First-principles data

Calculations on CoMn3Si (P213, No. 198) with GGA-PBEsol yield a conventional cell volume (20 atoms) of 217.0 Å³ and a volume per atom of 10.85 Å³.
With vdW-DF3-opt2, we obtain for TaSeS (P3m1, No. 156) a conventional cell volume of 60.69 Å³ and a number of atoms in the cell of 3.
With r2SCAN meta-GGA, we obtain for Sc5Ag4In (P4/mmm) a conventional cell volume (10 atoms) of 204.3 Å³ and a volume per atom of 20.43 Å³.
Calculations on Al4CdO7 (C2/c, No. 15) with r2SCAN meta-GGA yield a conventional cell volume (Z = 4) of 583.9 Å³.
Calculations on Cu2RhTi2Ge2Si2 (P4/nmm, No. 129) with r2SCAN meta-GGA yield a conventional cell volume of 515.9 Å³ and a number of formula units Z of 4.
With GGA-PBE, we obtain for TlSm2 (P63/mmc, No. 194) a conventional cell volume (Z = 2) of 181.4 Å³ and a volume per atom of 30.23 Å³.
Calculations on SnTiHf4Si2O16 (P-4m2, No. 115) with DFT-LDA yield a conventional cell volume (Z = 1) of 272.3 Å³.
With r²SCAN+rVV10, we obtain for GaGeSbSe4 (R3m, No. 160) a conventional cell volume (hexagonal axes, Z = 3) of 507.3 Å³ and a volume per atom of 24.16 Å³.
With HSE06 hybrid DFT, we obtain for Al3Ga2N5 (C2/m, No. 12) a conventional cell volume of 173.4 Å³ and a number of formula units Z of 2.
With rev-vdW-DF2, we obtain for CClF3 (Cmc21) a conventional cell volume (Z = 4) of 330.2 Å³.
Calculations on cubic K2CsSb with r²SCAN+rVV10 yield a conventional cell volume (16 atoms) of 624.3 Å³.
Calculations on delta-Al3Ni2 with GGA-PBEsol yield a conventional cell volume of 67.43 Å³, a number of formula units Z of 1 and a volume per atom of 13.49 Å³.
Calculations on KSb2 (Fd-3m) with optB88-vdW yield a conventional cell volume of 812.1 Å³, a number of atoms in the cell of 24 and a volume per atom of 33.84 Å³.
With GGA-PBEsol, we obtain for Au2ScSi (Cmcm, No. 63) a conventional cell volume (16 atoms) of 274.6 Å³.
Calculations on cubic double perovskite NbAlSr2O6 with SOGGA yield a conventional cell volume of 466.4 Å³ and a number of formula units Z of 4.
With DFT-LDA, we obtain for GeTi3O8 (P312, No. 149) a conventional cell volume of 552.2 Å³ and a number of atoms in the cell of 24.
With r²SCAN+U, we obtain for delafossite LaCuO2 (R-3m) a conventional cell volume (hexagonal axes, Z = 3) of 217.8 Å³.
Calculations on Pb2SrSe3 (Immm, No. 71) with HSE06 hybrid DFT yield a conventional cell volume of 359.0 Å³ and a number of atoms in the cell of 12.
Calculations on chalcopyrite CdGeAs2 with r2SCAN meta-GGA yield a conventional cell volume (16 atoms) of 404.3 Å³.
With r2SCAN meta-GGA, we obtain for Cu2AgAsTe4 (I-42m, No. 121) a conventional cell volume of 448.0 Å³ and a number of atoms in the cell of 16.
With r2SCAN meta-GGA, we obtain for Rh2Ti (Cmmm, No. 65) a conventional cell volume (Z = 4) of 170.7 Å³.
With r2SCAN meta-GGA, we obtain for Pb2BaO3 (R-3m, No. 166) a conventional cell volume (hexagonal axes, Z = 3) of 430.7 Å³.
With r2SCAN meta-GGA, we obtain for VNbNaI6 (P42/m, No. 84) a conventional cell volume (18 atoms) of 651.6 Å³ and a volume per atom of 36.20 Å³.
Calculations on TiHgCu2SSe3 (Cm, No. 8) with PET-MAD-S 1.6 (machine-learned potential) yield a conventional cell volume (Z = 2) of 361.0 Å³.
Calculations on TiHfTaGe6 (P2) with r2SCAN meta-GGA yield a conventional cell volume of 147.8 Å³ and a number of formula units Z of 1.
Calculations on InGaCr4C2 (P-6m2, No. 187) with PET-OMat-S (machine-learned potential) yield a conventional cell volume of 95.92 Å³, a number of formula units Z of 1 and a volume per atom of 11.99 Å³.
Calculations on ZnYCsSe3 (Cmcm, No. 63) with HSE06 hybrid DFT yield a conventional cell volume of 740.2 Å³ and a number of atoms in the cell of 24.
With SOGGA, we obtain for Al2Ni2PtIrTi2 (P-4m2, No. 115) a conventional cell volume (Z = 1) of 107.6 Å³ and a volume per atom of 13.45 Å³.
With r2SCAN meta-GGA, we obtain for AlNaSi (P63/mmc, No. 194) a conventional cell volume (Z = 2) of 139.7 Å³.
With r²SCAN+rVV10, we obtain for TmAuTe2 (C2/m) a conventional cell volume of 233.2 Å³, a number of formula units Z of 2 and a volume per atom of 29.15 Å³.
Calculations on SrB2O4 (Cccm, No. 66) with r2SCAN meta-GGA yield a conventional cell volume of 300.7 Å³ and a number of atoms in the cell of 28.
Calculations on orthorhombic SiP with r²SCAN+rVV10 yield a conventional cell volume of 997.4 Å³, a number of atoms in the cell of 48 and a volume per atom of 20.78 Å³.